Calculated properties

r2SCAN+U run on triclinic CuNi2TeO6 (space group P1, triclinic) finished: effective density of valence states at 300 K = 4.8e+20 per cm³, distance to the next valence band of its spin = 0.55 eV, distance to the valence top of the other spin = 0.44 eV
r²SCAN run on rhombohedral AuRhF6 (space group R-3, rhombohedral) finished: effective density of valence states at 300 K = 6.9e+20 per cm³, distance to the next valence band of its spin = 0.00 eV, distance to the valence top of the other spin = 0.08 eV